We ran r²SCAN on Sc$_{2}$Ag (space group Pnma) and found that its average Bader volume of Sc is 13.9 Å³ and its average Bader volume of Ag is 37.4 Å³.

We ran r2SCAN+U on Ra$_{2}$La$_{2}$Mn$_{4}$O$_{11}$ (space group Cmmm) and found that its average Bader volume of Ra is 23.8 Å³, its average Bader volume of La is 17.2 Å³, its average Bader volume of Mn is 8.5 Å³ and its average Bader volume of O is 12.4 Å³.